Computed values

Q: What does r²SCAN+rVV10 give for Sn4As3 (R-3m)?
A: The calculated SOC-corrected band gap is 0.00 eV.
Experiment gives it a band gap of 0 eV (laitakarite type, a metal, no gap).